Task: estimate the r²SCAN+rVV10 result for CuSbTe₂ (No. 186).
Answer: unit cell volume (8 atoms) 224.1 Å³ and volume per atom 28.01 Å³

Task: estimate the DFT (r2SCAN) result for In₃AlP₂Sb₂ (No. 25).
Answer: unit cell volume 229.6 Å³ and number of formula units Z 1

Task: estimate the r²SCAN+rVV10 result for C₄H₅BrN₂O (No. 2).
Answer: unit cell volume 277.9 Å³ and number of formula units Z 2

Task: estimate the MACE-MPA-0 (machine-learned potential) result for HfTi₂N₃ (No. 139).
Answer: unit cell volume 125.3 Å³, number of atoms in the cell 12 and volume per atom 10.45 Å³

Task: estimate the DFT-PBE result for U₂SbTe (No. 123).
Answer: unit cell volume 105.3 Å³, number of formula units Z 1 and volume per atom 26.32 Å³

Task: estimate the DFT-PBEsol result for GaAlBN₃ (No. 156).
Answer: unit cell volume (6 atoms) 55.55 Å³ and volume per atom 9.258 Å³

Task: estimate the r²SCAN-L result for K₄HClBr₂ (No. 10).
Answer: unit cell volume 250.5 Å³ and number of atoms in the cell 8

Q: What does r²SCAN+U give for Li2CoCrO4 (R-3m)?
A: The unit cell volume (hexagonal axes, 24 atoms) is 199.7 Å³.

Q: What does DFT-PBEsol give for Zr4CP4 (I4/mmm)?
A: The unit cell volume is 424.4 Å³ and the number of formula units Z is 2.

Task: estimate the DFT (r2SCAN) result for Ni2Pd (I4/mmm).
Answer: unit cell volume 72.72 Å³ and number of formula units Z 2

Task: estimate the DFT-PBEsol result for HfPtNiIn (F-43m).
Answer: unit cell volume (16 atoms) 261.5 Å³ and volume per atom 16.34 Å³

Q: What does MS2 give for LaRu₂Ga₃ (No. 191)?
A: The unit cell volume is 105.1 Å³ and the number of atoms in the cell is 6.

Task: estimate the DFT (r2SCAN) result for Na2HfH6 (P-62m).
Answer: unit cell volume (Z = 1) 88.11 Å³

Task: estimate the DFT-PBEsol result for BaTiN2 (P4/nmm).
Answer: unit cell volume 124.3 Å³, number of formula units Z 2 and volume per atom 15.54 Å³

Task: estimate the HISS result for La₂Pt₂Al (No. 71).
Answer: unit cell volume 230.6 Å³ and number of atoms in the cell 10

Task: estimate the DFT-PBEsol result for Ba₄SbBr₅ (No. 71).
Answer: unit cell volume (Z = 2) 810.8 Å³

Task: estimate the DFT (r2SCAN) result for Ru₃RhGe₄ (No. 146).
Answer: unit cell volume (hexagonal axes, Z = 3) 345.8 Å³ and volume per atom 14.41 Å³

Task: estimate the GAM result for Ta₂V (No. 129).
Answer: unit cell volume (Z = 2) 101.0 Å³ and volume per atom 16.84 Å³

Task: estimate the r²SCAN+rVV10 result for TlReOCl4 (C2/m).
Answer: unit cell volume 317.0 Å³ and number of formula units Z 2

Q: What does DFT (r2SCAN) give for Li2PuSe3 (C2/m)?
A: The unit cell volume is 545.8 Å³ and the number of formula units Z is 4.

Q: What does DFT-PBEsol give for CrRu₅ (No. 65)?
A: The unit cell volume is 157.0 Å³ and the number of formula units Z is 2.

Q: What does DFT (r2SCAN) give for Sr₂Mg₃Au₄Al (No. 115)?
A: The unit cell volume is 231.6 Å³, the number of atoms in the cell is 10 and the volume per atom is 23.16 Å³.

Q: What does DFT (r2SCAN) give for Ni₁₂SiAs₃ (No. 123)?
A: The unit cell volume is 176.0 Å³, the number of formula units Z is 1 and the volume per atom is 11.00 Å³.

Task: estimate the optB86b-vdW result for MgB2SiO6 (R-3).
Answer: unit cell volume (hexagonal axes, 30 atoms) 248.3 Å³

Q: What does r²SCAN+rVV10 give for BiPaS3 (P21/m)?
A: The unit cell volume (10 atoms) is 246.1 Å³.

Task: estimate the DFT (r2SCAN) result for Rb₇Pd₆PtF₂₁ (No. 148).
Answer: unit cell volume (hexagonal axes) 1680 Å³ and number of formula units Z 3

Q: What does DFT-PBEsol give for MgAu₅Zn₂ (No. 139)?
A: The unit cell volume is 257.7 Å³ and the number of formula units Z is 2.

Q: What does MACE-MPA-0 (machine-learned potential) give for Nb₃TaC₃ (No. 160)?
A: The unit cell volume (hexagonal axes) is 263.9 Å³, the number of formula units Z is 3 and the volume per atom is 12.57 Å³.

Q: What does PET-OMAD-S (machine-learned potential) give for Pd3Pb (Pm-3m)?
A: The unit cell volume is 65.92 Å³, the number of atoms in the cell is 4 and the volume per atom is 16.48 Å³.

Task: estimate the PBE+U result for Ca₄Mn₉O₁₇ (No. 5).
Answer: unit cell volume 741.6 Å³, number of atoms in the cell 60 and volume per atom 12.36 Å³

Q: What does PBEsol+U give for Ti₂AlO (No. 194)?
A: The unit cell volume is 104.2 Å³ and the number of formula units Z is 2.

Task: estimate the DFT (r2SCAN) result for CaAuZn₃ (No. 107).
Answer: unit cell volume 191.8 Å³ and number of formula units Z 2